Simulation summary

## Mg$_{2}$OSe (Pmmn)
r²SCAN results
O 2p electron count per atom (filled states): 5.5
barycentre of the filled part of the O 2p band referenced to the valence band edge E$_{v}$: -3.59 eV
Se 4p electron count per atom (filled states): 5.4
barycentre of the filled part of the Se 4p band referenced to the valence band edge E$_{v}$: -2.03 eV

## Zn3TeO6 (C2/c)
r²SCAN results
O 2p electron count per atom (filled states): 5.2
barycentre of the filled part of the O 2p band referenced to the valence band edge E$_{v}$: -2.85 eV